{"formula": "MgCd2STe2", "sg": "Cm", "xc": "PBEsol", "cell volume [Å³]": 362.9, "number of atoms in the cell": 12}
{"formula": "Zr3TiN4", "sg": "P4/mmm", "xc": "PBEsol", "volume of the unit cell [Å³]": 90.23, "number of formula units Z": 1}
{"formula": "Os2Si3", "sg": "Pbcn", "xc": "r²SCAN+D3", "unit cell volume [Å³]": 554.0, "number of formula units Z": 8, "volume per atom [Å³]": 13.85}
{"formula": "WMoB8", "sg": "P-6m2", "xc": "r2SCAN", "unit cell volume [Å³]": 82.40, "number of formula units Z": 1}